r2SCAN+rVV10 run on TaGeSb [P4/nmm] finished: volume of the conventional unit cell = 113.2 Å³, number of formula units Z = 2
r2SCAN-L run on IrPt2 [P-3m1] finished: unit cell volume = 45.90 Å³, number of formula units Z = 1
LDA run on As4Ge3 [No. 159] finished: cell volume (28 atoms) = 659.0 Å³
r2SCANh run on C2K2O6Sn [No. 166] finished: volume of the conventional unit cell (hexagonal axes, Z = 3) = 482.5 Å³
EAM (force field) run on AgAu3Pd3 [No. 176] finished: volume of the unit cell (Z = 2) = 223.9 Å³
LDA run on H2Se [No. 102] finished: volume of the unit cell = 83.18 Å³, number of formula units Z = 2, volume per atom = 13.86 Å³
r²SCAN run on Nb3Mo [P4/mmm] finished: unit cell volume (Z = 1) = 69.32 Å³
r2SCANh run on Cu3Pd12SnS7 [R3m] finished: unit cell volume (hexagonal axes, 69 atoms) = 1081 Å³, volume per atom = 15.66 Å³
r2SCAN+rVV10 run on Ca2HP2Ti2 [No. 139] finished: cell volume V (14 atoms) = 236.2 Å³
SevenNet-0 (machine-learned potential) run on N4Sc2Zr3 [No. 164] finished: volume of the unit cell = 119.3 Å³, number of formula units Z = 1
r²SCAN run on Cu2Ti [No. 191] finished: cell volume (3 atoms) = 38.95 Å³
PET-OMAD-S+D3(BJ) (machine-learned potential) run on WMo2Si6 [C222] finished: volume of the conventional unit cell = 231.0 Å³, number of formula units Z = 2
LDA run on GeTiZn2 [No. 123] finished: conventional cell volume (Z = 1) = 55.61 Å³
SevenNet-l3i5 (machine-learned potential) run on Hf3Ni4Si4 [No. 71] finished: cell volume V = 309.7 Å³, number of formula units Z = 2
r²SCAN run on AuH2Li [No. 166] finished: cell volume (hexagonal axes) = 128.4 Å³, number of atoms in the cell = 12
HSE06 run on tetragonal O3PbTi finished: conventional cell volume = 67.89 Å³, number of atoms in the cell = 5, volume per atom = 13.58 Å³
PBEsol run on Cs2CuRb3Sb2 [No. 160] finished: unit-cell volume (hexagonal axes, Z = 3) = 954.7 Å³
r²SCAN run on LaSiTe3 [No. 148] finished: unit-cell volume (hexagonal axes) = 1138 Å³, number of formula units Z = 6
HSE06 run on Ag2LaMgZn2 [No. 164] finished: unit-cell volume (Z = 1) = 128.2 Å³, volume per atom = 21.37 Å³
r²SCAN run on Ca2SiO4 [I-42d] finished: unit cell volume = 400.7 Å³, number of atoms in the cell = 28, volume per atom = 14.31 Å³
r2SCAN+rVV10 run on CaFrI3 [No. 62] finished: cell volume V (Z = 4) = 908.6 Å³
PET-OMat-S (machine-learned potential) run on CuO6RuSr3 [No. 15] finished: cell volume V = 620.5 Å³, number of formula units Z = 4
LDA run on Cd2HgSe4Zn [No. 160] finished: volume of the unit cell (hexagonal axes) = 631.7 Å³, number of formula units Z = 3, volume per atom = 26.32 Å³
r²SCAN run on PRhTe [No. 14] finished: cell volume = 231.2 Å³, number of atoms in the cell = 12, volume per atom = 19.27 Å³
revTPSS run on B4HfTa [No. 191] finished: unit cell volume (Z = 1) = 56.20 Å³
PBE run on AlPt3SiSr [No. 187] finished: volume of the unit cell = 109.1 Å³, number of atoms in the cell = 6
HSE06 run on Ca8Mn8O32Si7V [No. 8] finished: cell volume (112 atoms) = 1445 Å³, volume per atom = 12.90 Å³
PBEsol run on Ge2Se8SiSn [No. 3] finished: volume of the conventional unit cell (12 atoms) = 330.1 Å³
PET-OMat-S (machine-learned potential) run on Al3AsSb2 [Imm2] finished: conventional cell volume = 333.9 Å³, number of formula units Z = 2
r²SCAN run on Ba3In2P4 [No. 15] finished: volume of the unit cell (36 atoms) = 1093 Å³
r2SCAN-L run on Al2Fe7 [No. 164] finished: volume of the conventional unit cell = 106.6 Å³, number of formula units Z = 1, volume per atom = 11.85 Å³
r2SCAN+rVV10 run on Br6InRbSr [No. 163] finished: volume of the unit cell = 677.7 Å³, number of formula units Z = 2, volume per atom = 37.65 Å³